DFT results

Sc(IO3)(SeO4) (space group P3); r2SCAN meta-GGA; volume 16.4 Å³/atom
RuFeP3 (space group Pmn21); r²SCAN+rVV10; largest atomic moment 1.13 μB; magnetisation 0.00 T; size of the spin polarisation at Fermi level 19 %; lead of parallel spins over the best other order -60 meV per magnetic atom
orthorhombic dibismuth triselenide (space group Pnma), electron transport; HSE06 with spin–orbit coupling; Seebeck coefficient at 600 K (doping 1e+18 per cm³) -565 μV/K; Seebeck coefficient at 600 K (doping 1e+19 per cm³) -367 μV/K; Seebeck coefficient at 600 K (doping 1e+20 per cm³) -177 μV/K; Seebeck coefficient at 600 K (doping 1e+21 per cm³) -52 μV/K
Sc3AuO6 (space group P-1); r2SCAN meta-GGA; volume 11.5 Å³/atom